crystal & symmetry & theory & cell volume V [Å³] & number of atoms in the cell \\
\hline
metallic silver & Im$\bar{3}$m & r²SCAN & 34.86 & 2 \\